First-principles data

When SrCd2Au2Al2 (R-3m) is calculated with r²SCAN, the density of states N(E) averaged over approximately E_F ± 0.2 eV is 0.378 states/eV per atom.